First-principles data

tetragonal LiCa2C3H (P4/mbm, no. 127) | r²SCAN+rVV10 | ρ_calc 2.40 g cm⁻³ | ΔE vs. competing phases -45 meV/atom | cohesive energy 4.90 eV/atom
orthorhombic TiNb3Ga2(100) surface (Cmmm, no. 65), 10.7 Å thick film | vdW-DF2 (remark: doubtful: it includes the strain energy of another functional's geometry) | surface energy σ 1.55 J/m^2
CsBr4 (P21/c) | r²SCAN+rVV10 | electron effective mass along b 11 m_0 | electron effective mass at 13° from the a axis 28 m_0
hexagonal V6Ge2P (P-62m, no. 189) | DFT (r2SCAN) | shear modulus 83.2 GPa | Young's modulus 203 GPa | Poisson coefficient 0.22 | ρ_calc 6.51 g cm⁻³ | bulk modulus B 122 GPa | A^U 0.18
orthorhombic CuAsTe2 (Pnma, no. 62) | r²SCAN+rVV10 (remark: with spin-orbit coupling) | ΔE vs. competing phases 41 meV/atom
rhombohedral Tl2BaO2 (R-3m, no. 166) | r²SCAN+rVV10 | conduction-band effective mass 0.28 m_0
monoclinic Cu3GeSe2S2 (C2, no. 5) | DFT (r2SCAN) | wavelength of the dip in R(λ) 490 nm | dip reflectance 20 %
monoclinic NaInW2O8 (P2/c, no. 13), holes | HSE06+SOC | S at carrier concentration 1e+18 cm⁻³ and T = 300 K 707 uV/K | S at carrier concentration 1e+19 cm⁻³ and T = 300 K 509 uV/K | S at carrier concentration 1e+20 cm⁻³ and T = 300 K 311 uV/K | S at carrier concentration 1e+21 cm⁻³ and T = 300 K 119 uV/K
orthorhombic CaAgAsO4 (Cmcm, no. 63) | DFT (r2SCAN) | shear modulus 38.0 GPa | Young's modulus 101 GPa | Poisson coefficient 0.33 | ρ_calc 4.91 g cm⁻³ | bulk modulus B 95.3 GPa | A^U 0.34
PdF4, sheet | PBEsol+DMFT | largest lasting magnetic moment of any d shell in the paramagnetic regime 0.000 μB | largest unscreened (instantaneous) d-shell local moment 1.029 μB
Sc3Rh2Ag (P4/mmm) | DFT (r2SCAN) | E_form -0.80 eV/atom
monoclinic TiCoNiAl2 (Pc, no. 7), periodic 2/2 multilayer | EAM (force field) (remark: doubtful: it relaxed to a cell whose proportions differ from the given one's by over 8%) | Hill shear modulus 40.04 GPa | E_VRH 105.4 GPa | Poisson's ratio (Hill) 0.317 | longitudinal wave speed cL in a polycrystal 5.482 km s⁻¹ | vt (polycrystal) 2.840 km s⁻¹ | elastic Debye temperature θD 386.5 K